DFT results

* tetragonal Ti$_2$Si (space group I4/mcm): DFT (r2SCAN) lattice vibrational free energy at 50 K 50 meV atom⁻¹, lattice vibrational free energy at 100 K 49 meV atom⁻¹, lattice vibrational free energy at 200 K 40 meV atom⁻¹, lattice vibrational free energy at 298 K 22 meV atom⁻¹, lattice vibrational free energy at 600 K -74 meV atom⁻¹, lattice vibrational free energy at 1000 K -258 meV atom⁻¹
* cubic Ba$_3$BiO (space group Pm$\bar{3}$m): r2SCAN+rVV10 lattice vibrational free energy at 50 K 18 meV atom⁻¹, lattice vibrational free energy at 100 K 9 meV atom⁻¹, lattice vibrational free energy at 200 K -22 meV atom⁻¹, lattice vibrational free energy at 298 K -65 meV atom⁻¹, lattice vibrational free energy at 600 K -241 meV atom⁻¹, lattice vibrational free energy at 1000 K -535 meV atom⁻¹
* monoclinic Na$_5$PuO$_6$ (space group C2/m): DFT (r2SCAN) lattice vibrational free energy at 50 K 54 meV atom⁻¹, lattice vibrational free energy at 100 K 53 meV atom⁻¹, lattice vibrational free energy at 200 K 42 meV atom⁻¹, lattice vibrational free energy at 298 K 23 meV atom⁻¹, lattice vibrational free energy at 600 K -74 meV atom⁻¹, lattice vibrational free energy at 1000 K -259 meV atom⁻¹
* orthorhombic Fe$_2$AlB$_2$ (space group Cmmm): DFT (r2SCAN) lattice vibrational free energy at 50 K 77 meV atom⁻¹, lattice vibrational free energy at 100 K 77 meV atom⁻¹, lattice vibrational free energy at 200 K 71 meV atom⁻¹, lattice vibrational free energy at 298 K 59 meV atom⁻¹, lattice vibrational free energy at 600 K -12 meV atom⁻¹, lattice vibrational free energy at 1000 K -160 meV atom⁻¹
* rhombohedral Ni$_2$GaSbO$_6$ (space group R3): r2SCAN+U lattice vibrational free energy at 50 K 70 meV atom⁻¹, lattice vibrational free energy at 100 K 69 meV atom⁻¹, lattice vibrational free energy at 200 K 62 meV atom⁻¹, lattice vibrational free energy at 298 K 49 meV atom⁻¹, lattice vibrational free energy at 600 K -29 meV atom⁻¹, lattice vibrational free energy at 1000 K -187 meV atom⁻¹
* orthorhombic Ba$_2$Sb$_2$O$_7$ (space group Imma): DFT (r2SCAN) lattice vibrational free energy at 50 K 60 meV atom⁻¹, lattice vibrational free energy at 100 K 58 meV atom⁻¹, lattice vibrational free energy at 200 K 47 meV atom⁻¹, lattice vibrational free energy at 298 K 28 meV atom⁻¹, lattice vibrational free energy at 600 K -68 meV atom⁻¹, lattice vibrational free energy at 1000 K -251 meV atom⁻¹
* orthorhombic perovskite NdScO$_3$: DFT (r2SCAN) lattice vibrational free energy at 50 K 60 meV atom⁻¹, lattice vibrational free energy at 100 K 59 meV atom⁻¹, lattice vibrational free energy at 200 K 49 meV atom⁻¹, lattice vibrational free energy at 298 K 32 meV atom⁻¹, lattice vibrational free energy at 600 K -58 meV atom⁻¹, lattice vibrational free energy at 1000 K -234 meV atom⁻¹
* orthorhombic Cu$_2$InF$_6$ (space group Pnnm): DFT (r2SCAN) lattice vibrational free energy at 50 K 42 meV atom⁻¹, lattice vibrational free energy at 100 K 39 meV atom⁻¹, lattice vibrational free energy at 200 K 23 meV atom⁻¹, lattice vibrational free energy at 298 K -2 meV atom⁻¹, lattice vibrational free energy at 600 K -121 meV atom⁻¹, lattice vibrational free energy at 1000 K -336 meV atom⁻¹
* Na3GdBr6 (space group P21/c): r2SCAN+rVV10 lattice vibrational free energy at 50 K 17 meV atom⁻¹, lattice vibrational free energy at 100 K 9 meV atom⁻¹, lattice vibrational free energy at 200 K -22 meV atom⁻¹, lattice vibrational free energy at 298 K -64 meV atom⁻¹, lattice vibrational free energy at 600 K -239 meV atom⁻¹, lattice vibrational free energy at 1000 K -531 meV atom⁻¹
* monoclinic Sm(SO$_4$)(OH) (space group P2$_1$/c): DFT (r2SCAN) lattice vibrational free energy at 50 K 116 meV atom⁻¹, lattice vibrational free energy at 100 K 114 meV atom⁻¹, lattice vibrational free energy at 200 K 106 meV atom⁻¹, lattice vibrational free energy at 298 K 92 meV atom⁻¹, lattice vibrational free energy at 600 K 18 meV atom⁻¹, lattice vibrational free energy at 1000 K -129 meV atom⁻¹
* trigonal Ba$_2$HOBr (space group P3m1): r2SCAN+rVV10 lattice vibrational free energy at 50 K 51 meV atom⁻¹, lattice vibrational free energy at 100 K 46 meV atom⁻¹, lattice vibrational free energy at 200 K 25 meV atom⁻¹, lattice vibrational free energy at 298 K -5 meV atom⁻¹, lattice vibrational free energy at 600 K -134 meV atom⁻¹, lattice vibrational free energy at 1000 K -362 meV atom⁻¹
* HI (space group C2/c): r2SCAN+rVV10 lattice vibrational free energy at 50 K 85 meV atom⁻¹, lattice vibrational free energy at 100 K 77 meV atom⁻¹, lattice vibrational free energy at 200 K 50 meV atom⁻¹, lattice vibrational free energy at 298 K 15 meV atom⁻¹, lattice vibrational free energy at 600 K -128 meV atom⁻¹, lattice vibrational free energy at 1000 K -368 meV atom⁻¹
* Bi4Te3Se3 (space group R3m): r2SCAN+rVV10 lattice vibrational free energy at 50 K 15 meV atom⁻¹, lattice vibrational free energy at 100 K 7 meV atom⁻¹, lattice vibrational free energy at 200 K -25 meV atom⁻¹, lattice vibrational free energy at 298 K -69 meV atom⁻¹, lattice vibrational free energy at 600 K -249 meV atom⁻¹, lattice vibrational free energy at 1000 K -548 meV atom⁻¹
* orthorhombic NaNb$_3$O$_8$ (space group Ibam): DFT (r2SCAN) lattice vibrational free energy at 50 K 70 meV atom⁻¹, lattice vibrational free energy at 100 K 68 meV atom⁻¹, lattice vibrational free energy at 200 K 60 meV atom⁻¹, lattice vibrational free energy at 298 K 44 meV atom⁻¹, lattice vibrational free energy at 600 K -39 meV atom⁻¹, lattice vibrational free energy at 1000 K -204 meV atom⁻¹
* monoclinic BaAgAuSiTe$_4$ (space group C2): r2SCAN+rVV10 lattice vibrational free energy at 50 K 19 meV atom⁻¹, lattice vibrational free energy at 100 K 9 meV atom⁻¹, lattice vibrational free energy at 200 K -25 meV atom⁻¹, lattice vibrational free energy at 298 K -70 meV atom⁻¹, lattice vibrational free energy at 600 K -251 meV atom⁻¹, lattice vibrational free energy at 1000 K -552 meV atom⁻¹
* hexagonal FeTa$_3$S$_6$ (space group P6$_3$22): DFT (r2SCAN) lattice vibrational free energy at 50 K 46 meV atom⁻¹, lattice vibrational free energy at 100 K 43 meV atom⁻¹, lattice vibrational free energy at 200 K 31 meV atom⁻¹, lattice vibrational free energy at 298 K 9 meV atom⁻¹, lattice vibrational free energy at 600 K -99 meV atom⁻¹, lattice vibrational free energy at 1000 K -299 meV atom⁻¹